DFT results

Within PET-OMat-S (machine-learned potential), TiN (P63/mmc) is found to have a volume of the conventional unit cell (Z = 2) of 45.26 Å³ and a volume per atom of 11.32 Å³.
Pt3Ti2 (Cmcm) was studied in r2SCAN, where its volume of the conventional unit cell equals 312.5 Å³ and its number of atoms in the cell equals 20.
Zn2CaSrCl8 (I-4) was studied in PBEsol+D3(BJ), where its volume of the conventional unit cell equals 549.8 Å³ and its number of formula units Z equals 2.
Within r2SCAN+rVV10, AuCsTe (Pmma) is found to have a volume of the conventional unit cell (6 atoms) of 233.3 Å³.
Within r2SCAN, monoclinic BiBa2SbO6 is found to have a volume of the conventional unit cell (20 atoms) of 314.4 Å³.
Within rVV10, SnW2S3Se3 (Cm) is found to have a volume of the conventional unit cell of 396.6 Å³, a number of atoms in the cell of 18 and a volume per atom of 22.04 Å³.
Within vdW-DF3-opt2, WLiN2 (P63/mmc) is found to have a volume of the conventional unit cell of 76.56 Å³ and a number of atoms in the cell of 8.
Within vdW-DF-cx, B2 rubidium chloride is found to have a volume of the conventional unit cell of 57.89 Å³ and a number of atoms in the cell of 2.